First-principles data

BiS₃Sb (space group Pnma) by r²SCAN+rVV10 -> mean Bi on-site force constant 101 N/m, mean Sb on-site force constant 108 N/m, mean S on-site force constant 93 N/m
C₈H₈N₂Na₂O₁₄U (space group P-1) by r²SCAN+U -> mean Na on-site force constant 49 N/m, mean U on-site force constant 756 N/m, mean C on-site force constant 806 N/m, mean O on-site force constant 443 N/m, mean N on-site force constant 644 N/m, mean H on-site force constant 279 N/m
BH₃Mg₃O₆ (space group P6₃/m) by r²SCAN -> mean Mg on-site force constant 179 N/m, mean H on-site force constant 289 N/m, mean B on-site force constant 602 N/m, mean O on-site force constant 359 N/m
Mg₁₄NiO₁₆Sr (space group P4/mmm) by r²SCAN+U -> mean Sr on-site force constant 337 N/m, mean Mg on-site force constant 169 N/m, mean Ni on-site force constant 193 N/m, mean O on-site force constant 183 N/m